Simulation summary

Task: estimate the r2SCAN+rVV10 result for monoclinic Sc2S5 [C2, monoclinic].
Answer: cell volume per atom 23.4 Å^3/atom

Q: What does HSE06 + SOC give for negative charge carriers (e⁻) in monoclinic Sr2Mg(BO3)2 [C2/m, monoclinic]?
A: The Seebeck coefficient S at T = 600 K and doping concentration 1e+18 cm⁻³ is -518 μV/K, the Seebeck coefficient S at T = 600 K and doping concentration 1e+19 cm⁻³ is -322 μV/K, the Seebeck coefficient S at T = 600 K and doping concentration 1e+20 cm⁻³ is -146 μV/K and the Seebeck coefficient S at T = 600 K and doping concentration 1e+21 cm⁻³ is -63 μV/K.

Task: estimate the r2SCAN with HSE06 band edges result for a substitutional C impurity at the Sb site (C_Sb) in arsenopyrite-type rhodium diantimonide (Wyckoff site 4e at 0.16, 0.14, 0.83, growth conditions giving the lowest defect formation energy).
Answer: formation energy with the Fermi level at midgap 4.11 eV

Task: estimate the r2SCAN with HSE06 band edges result for a S interstitial (S_i) in orthorhombic Y4N2S3 [Pnnm, orthorhombic] (remark: further charges may be stable).
Answer: 0–0 transition energy for hole capture starting from charge state -2 1.20 eV